DFT results

Compound  Symmetry  Theory  Result
BaGeF  #166  SevenNet-l3i5 (machine-learned potential)  volume of the conventional unit cell (hexagonal axes) 458.4 Å³; number of atoms in the cell 18; volume per atom 25.47 Å³
B2NP  #115  GGA-PBEsol  unit-cell volume (Z = 1) 34.43 Å³
FeCrB4  #59  r²SCAN  conventional cell volume 93.36 Å³; number of atoms in the cell 12
Cd2MgS3  #156  PBEsol+D3  conventional cell volume 142.0 Å³; number of atoms in the cell 6
Gd3N2S  #164  r²SCAN  unit cell volume (Z = 1) 104.3 Å³
Al5C3N  #186  PET-OMAD-S (machine-learned potential)  unit cell volume (18 atoms) 203.9 Å³
ZnCdF4  #65  AM05  unit cell volume 158.9 Å³; number of formula units Z 2; volume per atom 13.24 Å³
Sr3Ca3Ga4As8  C2  HISS  unit cell volume 922.3 Å³; number of formula units Z 2; volume per atom 25.62 Å³
Mg2ZrN2  P-3m1  HISS  unit cell volume (Z = 1) 67.78 Å³; volume per atom 13.56 Å³
Hf2SnN  R3m  r²SCAN+D3(BJ)  conventional cell volume (hexagonal axes, 12 atoms) 197.0 Å³
α-Zr  -  GGA-PBEsol  unit cell volume (2 atoms) 44.97 Å³; volume per atom 22.49 Å³
CrSbSe  #198  GGA-PBE  volume of the conventional unit cell (Z = 4) 261.1 Å³
AlFe3Ho2  #166  r²SCAN  cell volume (hexagonal axes, Z = 3) 306.4 Å³
HfMo5Si4  Amm2  GGA-PBE  unit cell volume (Z = 2) 300.4 Å³; volume per atom 15.02 Å³
orthorhombic BaF2  #62  r²SCAN+rVV10  unit-cell volume 210.3 Å³; number of formula units Z 4; volume per atom 17.53 Å³
CaSnN2  P4/nmm  r²SCAN  unit cell volume (Z = 2) 126.0 Å³
CrRb2CsCl8  #10  r²SCAN+U+rVV10  unit cell volume 333.0 Å³; number of atoms in the cell 12
In2Al2PAs3  R3m  GAM  unit cell volume (hexagonal axes, 24 atoms) 629.2 Å³
Al3Pt  #194  GGA-PBEsol  conventional cell volume 126.3 Å³; number of formula units Z 2
Ti3Pb  P63/mmc  PET-MAD-S 1.6 (machine-learned potential)  cell volume V 149.6 Å³; number of formula units Z 2
LuAgLi2Cl6  #163  r²SCAN  unit cell volume (Z = 2) 450.2 Å³; volume per atom 22.51 Å³
PbCaBa2Te4  #10  GGA-PBEsol  cell volume (Z = 1) 295.6 Å³
Ta2V2GaGe  C2/m  r²SCAN  cell volume (12 atoms) 180.6 Å³
Zn4TeSe3  P-43m  r²SCAN  unit-cell volume 193.1 Å³; number of atoms in the cell 8; volume per atom 24.14 Å³
Ru2Nb3Ta  #38  GGA-PBEsol  cell volume 194.3 Å³; number of formula units Z 2
RuW2Se4  #2  r²SCAN  volume of the unit cell 304.4 Å³; number of formula units Z 2
GaInSe3  #12  GGA-PBEsol  cell volume V 487.6 Å³; number of atoms in the cell 20; volume per atom 24.38 Å³
ordered Ta0.5Nb0.5W0.5Mo0.5  #139  MACE-MPA-0 (machine-learned potential)  volume of the unit cell (16 atoms) 272.1 Å³
TiNaSe2  #166  LDA  unit-cell volume (hexagonal axes, 12 atoms) 233.7 Å³
C14H20O3  P-1  r²SCAN+rVV10  unit-cell volume 575.0 Å³; number of atoms in the cell 74; volume per atom 7.770 Å³
Ba2C3  #12  r²SCAN  unit cell volume (Z = 2) 235.0 Å³
Ti3Fe3BeSi2  P-62m  r²SCAN  cell volume (9 atoms) 114.2 Å³; volume per atom 12.69 Å³